SiGe3 (space group R3m) | PBEsol | unit cell volume (hexagonal axes) 266.2 Å³ | number of formula units Z 3 | volume per atom 22.18 Å³
Mg2Zn5S6Se (space group R3m) | LDA | conventional cell volume (hexagonal axes, Z = 3) 843.8 Å³
TiFe2Pb (space group Fm-3m, no. 225) | SCAN | unit cell volume 223.8 Å³ | number of formula units Z 4
Pt4Rh (space group I4/m, no. 87) | SevenNet-l3i5 (machine-learned potential) | cell volume (10 atoms) 154.1 Å³
Mn16GaGe (space group C2/m, no. 12) | PET-OMat-S (machine-learned potential) | conventional cell volume (36 atoms) 404.4 Å³
NaGeBi (space group P6_3mc, no. 186) | GAM | unit cell volume 200.1 Å³ | number of atoms in the cell 6
Mg2CdZn5S8 (space group R3m, no. 160) | PBE | unit-cell volume (hexagonal axes) 1036 Å³ | number of formula units Z 3
WMoCo8Al2 (space group P3m1) | PBEsol | unit cell volume (12 atoms) 137.9 Å³ | volume per atom 11.49 Å³